DFT results

Within HSE06 hybrid DFT, Cs2MoF7 (C2/c) is found to have a sizes of the largest moments within atomic spheres (Mo) of 0.55 μB.

Na₂LiNiCl₆ (P1, triclinic) was studied in HSE06 hybrid DFT, where its sizes of the largest moments within atomic spheres (Ni) equals 1.14 μB.

Within HSE06 hybrid DFT, KMn₅Br₁₂ (C2/m, monoclinic) is found to have a sizes of the largest moments within atomic spheres (Mn) of 4.58 μB.

Within HSE06 hybrid DFT, Ca2MnCl6 (Pnnm) is found to have a sizes of the largest moments within atomic spheres (Mn) of 4.51 μB.

SrYIrO₆ (P-31c, trigonal) was studied in HSE06 hybrid DFT, where its sizes of the largest moments within atomic spheres (Ir) equals 0.80 μB and its sizes of the largest moments within atomic spheres (O) equals 0.12 μB.

Within HSE06 hybrid DFT, TlMnVF₆ (C2, monoclinic) is found to have a sizes of the largest moments within atomic spheres (Mn) of 4.28 μB and a sizes of the largest moments within atomic spheres (V) of 1.55 μB.

SrMnTaO₅ (C2/c, monoclinic) was studied in HSE06 hybrid DFT, where its sizes of the largest moments within atomic spheres (Mn) equals 3.19 μB.

CrSO₄·3H₂O (Cc, monoclinic) was studied in HSE06 hybrid DFT, where its sizes of the largest moments within atomic spheres (Cr) equals 3.17 μB.

Within HSE06 hybrid DFT, V₂Se (P4/nmm, tetragonal) is found to have a sizes of the largest moments within atomic spheres (V) of 1.41 μB and a sizes of the largest moments within atomic spheres (Se) of 0.13 μB.

Within HSE06 hybrid DFT, RbUIrO6 (Imma) is found to have a sizes of the largest moments within atomic spheres (Ir) of 0.66 μB.

CaFe3Si2O8(OH) (P21/c) was studied in HSE06 hybrid DFT, where its sizes of the largest moments within atomic spheres (Fe) equals 3.98 μB and its sizes of the largest moments within atomic spheres (O) equals 0.10 μB.

GaVF₃ (Pm-3m, cubic) was studied in HSE06 hybrid DFT, where its sizes of the largest moments within atomic spheres (V) equals 2.25 μB.

BaLaBiNiO6 (P1) was studied in HSE06 hybrid DFT, where its sizes of the largest moments within atomic spheres (Ni) equals 1.69 μB.

TlAgFeBr₄ (I-4, tetragonal) was studied in HSE06 hybrid DFT, where its sizes of the largest moments within atomic spheres (Fe) equals 3.57 μB.

Within HSE06 hybrid DFT, TiO (P1) is found to have a sizes of the largest moments within atomic spheres (Ti) of 0.71 μB.

Within HSE06 hybrid DFT, K3CuF7 (P4/mbm) is found to have a sizes of the largest moments within atomic spheres (Cu) of 0.56 μB and a sizes of the largest moments within atomic spheres (F) of 0.13 μB.